Calculated properties

At the r²SCAN level, Ba2MgGa (Cmcm, no. 63) shows a volume of the unit cell (Z = 4) of 562.7 Å³.

According to GFN1-xTB (tight binding), Al4GaNP4 (Imm2, no. 44) has a unit cell volume (20 atoms) of 394.4 Å³ and a volume per atom of 19.72 Å³.

At the r²SCAN level, La3ZnGe (P-1, no. 2) shows a cell volume V of 299.2 Å³ and a number of atoms in the cell of 10.

At the r2SCAN+U level, Ca2CoRhO6 (P-1, no. 2) shows a unit cell volume (Z = 1) of 112.2 Å³.

According to r2SCAN+rVV10, MgSn3Br8 (C222) has a cell volume (24 atoms) of 799.9 Å³.

At the PBEsol level, Ag2CrO2 (P-3m1, no. 164) shows a volume of the unit cell of 63.50 Å³, a number of formula units Z of 1 and a volume per atom of 12.70 Å³.

According to r2SCAN+rVV10, Zr6FeSe2 (P-62m, no. 189) has a unit-cell volume of 172.4 Å³ and a number of formula units Z of 1.

According to PBEsol, MoTe2 (C2/m, no. 12) has a volume of the unit cell of 305.3 Å³ and a number of atoms in the cell of 12.